Computed values

Crystal & Space group & Method & Result \\
\hline
Au$_2$La$_8$Ru & C2/m & r2SCAN & 46 component of the elastic stiffness tensor in Voigt notation 2.8 GPa \\
ordered Mg$_{0.5}$Zn$_{2.5}$Ga$_4$ & I$\bar{4}$ & r2SCAN & 16 component of the elastic stiffness tensor in Voigt notation -12.7 GPa \\
La$_2$O$_6$RuZn & R$\bar{3}$ & r2SCAN & 15 component of the elastic stiffness tensor in Voigt notation -1.5 GPa \\
ordered BaTe$_{0.2}$S$_{0.8}$ & C2/m & r2SCAN+rVV10 & 44 component of the elastic stiffness tensor in Voigt notation 21.6 GPa; 55 component of the elastic stiffness tensor in Voigt notation 27.8 GPa; 66 component of the elastic stiffness tensor in Voigt notation 36.9 GPa; 15 component of the elastic stiffness tensor in Voigt notation -4.9 GPa; 25 component of the elastic stiffness tensor in Voigt notation -9.4 GPa; 35 component of the elastic stiffness tensor in Voigt notation 13.4 GPa \\